[MACE-MPA-0 (machine-learned potential)] NbRh in P4/mmm: unit-cell volume = 32.02 Å³, number of atoms in the cell = 2
[GGA-PBEsol] In2GeO2 in C2/c: unit-cell volume (Z = 4) = 377.1 Å³
[GGA-PBE] PdTe2 in P-3m1: unit-cell volume (Z = 1) = 76.88 Å³
[r²SCAN] TbFe4B in P6/mmm: unit-cell volume = 157.4 Å³, number of formula units Z = 2